Task: estimate the r²SCAN result for Fe1 Pt6 Sc1 (P4/mmm).
Answer: DOS at the Fermi level 0.63 per eV per atom

Q: What does r²SCAN give for Ge4 Mg1 Pd3 Y2 (P-4m2)?
A: The DOS at the Fermi level is 0.32 per eV per atom.

Task: estimate the r²SCAN result for Ca1 Ir1 Pd1 (Imma).
Answer: DOS at the Fermi level 0.48 per eV per atom

Task: estimate the r²SCAN result for Ni1 P1 S1 (P2_13).
Answer: DOS at the Fermi level 0.53 per eV per atom